Calculated properties

We ran r²SCAN+U shifted to the HSE06 gap on Na2VO(SO4)2 [No. 19] and found that its direct absorption edge (α = 1 μm⁻¹) is 4.31 eV, its computed E_onset − Eg is 0.13 eV, its direct absorption edge (α = 10 μm⁻¹) is 5.45 eV, its absorption coefficient at 589 nm from direct transitions is 0.00 per μm and its theoretical maximum power conversion efficiency of a 0.5 μm thick solar cell from direct absorption is 0.0 %. We ran r²SCAN+rVV10 shifted to the HSE06 gap on HgNF [No. 14] and found that its direct absorption edge (α = 1 μm⁻¹) is 3.49 eV, its computed E_onset − Eg is 0.52 eV, its direct absorption edge (α = 10 μm⁻¹) is 3.51 eV, its absorption coefficient at 589 nm from direct transitions is 0.00 per μm and its theoretical maximum power conversion efficiency of a 0.5 μm thick solar cell from direct absorption is 1.1 %. We ran r²SCAN shifted to the HSE06 gap on TlBa2TaO6 [No. 87] and found that its direct absorption edge (α = 1 μm⁻¹) is 4.54 eV, its computed E_onset − Eg is 0.75 eV, its direct absorption edge (α = 10 μm⁻¹) is 4.84 eV, its absorption coefficient at 589 nm from direct transitions is 0.00 per μm and its theoretical maximum power conversion efficiency of a 0.5 μm thick solar cell from direct absorption is 0.0 %. We ran r²SCAN+U+rVV10 shifted to the HSE06 gap on C5H11MnNO6 [No. 9] and found that its direct absorption edge (α = 1 μm⁻¹) is 5.25 eV, its computed E_onset − Eg is 0.29 eV, its direct absorption edge (α = 10 μm⁻¹) is 6.70 eV, its absorption coefficient at 589 nm from direct transitions is 0.00 per μm and its theoretical maximum power conversion efficiency of a 0.5 μm thick solar cell from direct absorption is 0.0 %. When Na3TiF7 [Cm] is calculated with r²SCAN shifted to the HSE06 gap, the direct absorption edge (α = 1 μm⁻¹) is 6.34 eV, the computed E_onset − Eg is 0.14 eV, the direct absorption edge (α = 10 μm⁻¹) is 6.98 eV, the absorption coefficient at 589 nm from direct transitions is 0.00 per μm and the theoretical maximum power conversion efficiency of a 0.5 μm thick solar cell from direct absorption is 0.0 %. We ran r²SCAN shifted to the HSE06 gap on Rb2Mg2O3 [P21/c] and found that its direct absorption edge (α = 1 μm⁻¹) is 4.79 eV, its computed E_onset − Eg is 0.27 eV, its direct absorption edge (α = 10 μm⁻¹) is 5.82 eV, its absorption coefficient at 589 nm from direct transitions is 0.00 per μm and its theoretical maximum power conversion efficiency of a 0.5 μm thick solar cell from direct absorption is 0.0 %. When K2MgCoF6 [No. 123] is calculated with r²SCAN+U shifted to the HSE06 gap, the direct absorption edge (α = 1 μm⁻¹) is 6.49 eV, the computed E_onset − Eg is 1.38 eV, the direct absorption edge (α = 10 μm⁻¹) is 7.41 eV, the absorption coefficient at 589 nm from direct transitions is 0.00 per μm and the theoretical maximum power conversion efficiency of a 0.5 μm thick solar cell from direct absorption is 0.0 %. When Sr5(BO3)3Br [No. 20] is calculated with r²SCAN shifted to the HSE06 gap, the direct absorption edge (α = 1 μm⁻¹) is 6.54 eV, the computed E_onset − Eg is 0.91 eV, the direct absorption edge (α = 10 μm⁻¹) is 7.37 eV, the absorption coefficient at 589 nm from direct transitions is 0.00 per μm and the theoretical maximum power conversion efficiency of a 0.5 μm thick solar cell from direct absorption is 0.0 %. When C16H11Cl4CsO6 [No. 2] is calculated with r²SCAN+rVV10 shifted to the HSE06 gap, the direct absorption edge (α = 1 μm⁻¹) is 4.67 eV, the computed E_onset − Eg is 0.17 eV, the direct absorption edge (α = 10 μm⁻¹) is 4.70 eV, the absorption coefficient at 589 nm from direct transitions is 0.00 per μm and the theoretical maximum power conversion efficiency of a 0.5 μm thick solar cell from direct absorption is 0.0 %. When K3Tb2YO6 [No. 12] is calculated with r²SCAN shifted to the HSE06 gap (remark: 4f levels left out), the direct absorption edge (α = 1 μm⁻¹) is 5.72 eV, the computed E_onset − Eg is 0.20 eV, the direct absorption edge (α = 10 μm⁻¹) is 5.86 eV, the absorption coefficient at 589 nm from direct transitions is 0.00 per μm and the theoretical maximum power conversion efficiency of a 0.5 μm thick solar cell from direct absorption is 0.0 %. We ran r²SCAN shifted to the HSE06 gap on SrNb4O11 [P6322] and found that its direct absorption edge (α = 1 μm⁻¹) is 4.34 eV, its computed E_onset − Eg is 0.14 eV, its direct absorption edge (α = 10 μm⁻¹) is 4.58 eV, its absorption coefficient at 589 nm from direct transitions is 0.00 per μm and its theoretical maximum power conversion efficiency of a 0.5 μm thick solar cell from direct absorption is 0.0 %. When K2Zr(IO3)6 [No. 148] is calculated with r²SCAN shifted to the HSE06 gap, the direct absorption edge (α = 1 μm⁻¹) is 4.97 eV, the computed E_onset − Eg is 0.23 eV, the direct absorption edge (α = 10 μm⁻¹) is 4.99 eV, the absorption coefficient at 589 nm from direct transitions is 0.00 per μm and the theoretical maximum power conversion efficiency of a 0.5 μm thick solar cell from direct absorption is 0.0 %.